First-principles data

cubic GaN; r2SCANh; cell parameter a: 4.486 Å [expt.: a = 4.52 Å (3C, 298 K)]
In3Al2P2As3 (Imm2); PBEsol; v$_L$ (polycrystal): 4.923 km/s; transverse acoustic velocity v$_T$ in polycrystalline form: 2.695 km/s; Debye temperature from elastic constants: 306.7 K
B19 TiPt (Pmma, orthorhombic); r2SCAN (remark: has imaginary modes; without LO-TO splitting); maximum zone-center phonon frequency (no LO-TO splitting): 252 cm^-1
Ti$_3$SSe$_3$Te$_2$ (P3m1, trigonal); r2SCAN+D3(BJ); frequency of the lowest Γ-point optical mode (negative values denote imaginary frequencies): 19.73 cm^-1
TaNb$_{14}$Mo (P4/mmm, tetragonal); r2SCAN; CIE 1976 lightness: 79; CIELAB red-green coordinate a*: 2; yellowness (b*): -2; CIELAB chroma C*: 3
FeV2Se4 (Cm), at 600 K; r2SCAN; κ$_L$ along a: 1.3 W/m·K; b-axis lattice thermal conductivity: 1.8 W/m·K; lattice thermal conductivity along the c axis: 1.2 W/m·K
ScHfCuGa (F$\bar{4}$3m, cubic); r2SCAN; unscreened plasma frequency: 3.20 eV; RMS Fermi velocity: 3.72 ×10⁵ m/s; λ × ρ$_0$: 18.9 ×10⁻¹⁶ Ω m²; spin polarization P of the electric current: -47 %
RbPt$_2$S$_3$ (R$\bar{3}$m, rhombohedral), point defect Br$_{\mathrm{S}}$; HSE06; transition level ε(+/0) measured from the VBM: 1.20 eV; transition level ε(+/0) measured down from the CBM: 0.97 eV; transition level ε(0/−) measured from the VBM: 1.86 eV; transition level ε(0/−) measured down from the CBM: 0.31 eV
MgAu3Zn3 (R-3); r2SCAN; Au 5d partial density of states at the Fermi level per eV per Au atom: 0.042; Zn 3d partial density of states at the Fermi level per eV per Zn atom: 0.004
ZrCrB$_4$ (Pbam, orthorhombic); r2SCAN; electric field gradient V$_{zz}$ at Zr: -3.10 ×10²¹ V/m²; zirconium electric field gradient (EFG) asymmetry parameter: 0.07; magnitude of e²qQ/h at the Zr site: 13.2 MHz; highest ν$_{NQR}$(Zr): 3.95 MHz; electric field gradient V$_{zz}$ at Cr: -1.87 ×10²¹ V/m²; chromium electric field gradient (EFG) asymmetry parameter: 0.77
LaFeGa$_6$ (P4/mmm, tetragonal); r2SCAN; electric field gradient V$_{zz}$ at La: 4.41 ×10²¹ V/m²; lanthanum electric field gradient (EFG) asymmetry parameter: 0.00; magnitude of e²qQ/h at the La site: 21.9 MHz; highest ν$_{NQR}$(La): 4.70 MHz; electric field gradient V$_{zz}$ at Fe: -1.51 ×10²¹ V/m²; iron electric field gradient (EFG) asymmetry parameter: 0.00
ZnInF$_3$ (Pm$\bar{3}$m, cubic); r2SCAN; E$_{hull}$: 68 meV/atom; cohesion energy: 3.54 eV per atom; volumetric mass density: 5.65 g/cc